First-principles data

Compound & Space group & System & Functional & Result \\
\hline
Y$_{5}$ScN$_{6}$ (yttrium scandium nitride) & C2/m, no. 12 & absolute temperature 300 K & r²SCAN & cubic force at classical thermal amplitudes (% of harmonic) 11; % of heat-carrying phonon scattering from 4ph processes 16 \\
Hg2GeSiAs4 & I-4 & at 300 K & r2SCAN+rVV10 & cubic force at classical thermal amplitudes (% of harmonic) 19; % of heat-carrying phonon scattering from 4ph processes 35; percentage contribution of tunneling to thermal conductivity 7 \\